{"formula": "NiAu6Zn", "sg": "P4/mmm", "xc": "DFT (r2SCAN)", "volume magnetization μ_0M [T]": 0.006, "degree of spin polarisation at the Fermi energy [%]": -3}